Computed values

GeSbTe3 in R3m was studied in vdW-DF-cx, where its magnetic moment equals 0.00 μB per formula unit.
Within r2SCAN, LaScFe2Ge2C in No. 8 is found to have a total spin moment of 0.00 μB/formula unit.
Within r2SCAN+rVV10, In2SnTe3 in No. 139 is found to have a net moment of 0.00 μB/formula unit.
Within HSE06, Li2SnO3 in C2/c is found to have a total magnetic moment of 0.00 μB/formula unit.
Within BEEF-vdW, FeGa in No. 63 (remark: not the ground state) is found to have a magnetic moment of 2.01 μB per formula unit.
lithium dihydrogen arsenate in No. 33 was studied in r2SCAN+D4, where its magnetic moment per formula unit equals 0.00 μB.
Mg2VF6 in No. 136 was studied in r2SCAN+U, where its net magnetic moment equals 3.00 μB per formula unit.
Sr3Nb2O7 in No. 139 was studied in r2SCAN+rVV10, where its net magnetic moment equals 0.00 μB per formula unit.
TiTa2AgZnSn2Ge in I4 was studied in r2SCAN (remark: the magnetic order is undecided), where its total magnetic moment equals 0.09 μB per formula unit.
Within r2SCAN+U+rVV10, NiMn3O8 in No. 166 (remark: the magnetic order is undecided) is found to have a magnetic moment of 9.0 μB/formula unit.
Within PBEsol, Mg3NiPd12B2 in R3m is found to have a total magnetic moment of 0.00 μB/formula unit.
Within r2SCAN, ThCr2Si2-type ScCo2Si2 is found to have a magnetic moment of 0.00 μB per formula unit.